Simulation summary

r2SCAN0 predicts that triclinic Ca7Cd(O2)8 [P1] has a cell volume of 293.8 Å³ and a number of atoms in the cell of 24. PBE+D3(BJ) predicts that trigonal CaI2 [P-3m1] has a cell volume (Z = 1) of 117.9 Å³.